DFT results

formula	space group	system	method	remark	900 K Seebeck coefficient when doped to 1e+18 carriers per cubic centimeter [μV/K]	900 K Seebeck coefficient when doped to 1e+19 carriers per cubic centimeter [μV/K]	900 K Seebeck coefficient when doped to 1e+20 carriers per cubic centimeter [μV/K]	900 K Seebeck coefficient when doped to 1e+21 carriers per cubic centimeter [μV/K]
C2H3KS3	P21/c	holes	r²SCAN + spin-orbit coupling	The holes are so heavy that they may hop rather than move in bands, which the calculation assumes	797	599	400	199